First-principles data

r2SCAN+U+rVV10 predicts that CoMnO4 (P2/m) has an in-plane effective mass of holes of 2.6 m₀, a hole density-of-states effective mass of 6.6 m₀, a VB effective density of states at room temperature of 4.2e+20 per cm³, a spacing between the uppermost valence band and the next one of like spin of 0.18 eV and an energy distance to the opposite-spin VBM of 0.13 eV.

r2SCAN+U+rVV10 gives CaCo4(TeO3)4Cl2 (C2/c) an in-plane effective mass of holes of 9.0 m₀, a hole density-of-states effective mass of 4.8 m₀, a VB effective density of states at room temperature of 2.7e+20 per cm³, a spacing between the uppermost valence band and the next one of like spin of 0.00 eV and an energy distance to the opposite-spin VBM of 0.10 eV.